At the PBEsol with spin–orbit coupling level, orthorhombic BaPt2Al5 (space group Immm) shows an intraband plasma frequency Ω_p of 4.5 eV, a r.m.s. band velocity at the Fermi level of 0.67 ×10⁶ m/s, a total density of states at E_F (spin up + spin down) of 0.33 per eV per atom, a λ of 0.40, a transport e-ph coupling strength (λ_tr) of 0.39 and a phonon energy at which the cumulative transport electron-phonon coupling reaches half its total of 15 meV.
According to r2SCAN+rVV10, orthorhombic barium thiosilicate (space group Pnma) has a m*_h,∥c of 1.2 m0, a hole mass along the b-axis of 1.3 m0 and an effective mass of holes in the a direction of 1.8 m0.